Calculated properties

* ZnGaF5 (Immm), -3% uniaxial strain along [100]: DFT-HSE06 d_max from F to its first coordination shell 1.917 Å, mean lateral strain ε_lat 0.712 %